Calculated properties

| crystal | space group | theory | result |
|---|---|---|---|
| Ag2BeSiTe4 | #82 | r2SCAN+rVV10 and r2SCAN | position of the strongest Raman peak 152 cm⁻¹; area fraction of the most intense Raman line in per cent 44; Raman scattering efficiency S of the strongest mode 10000 ×10⁻⁹ per cm per sr; sum of the scattering efficiencies of all Raman lines 23000 ×10⁻⁹ per cm per sr; average electronic contribution to the dielectric constant 9.07 |
| Zr3Rh4 | R-3 | r²SCAN | intensity reflection coefficient at 450 nm 49 %; intensity reflection coefficient at 550 nm 51 %; intensity reflection coefficient at 633 nm 54 %; intensity reflection coefficient at 650 nm 54 % |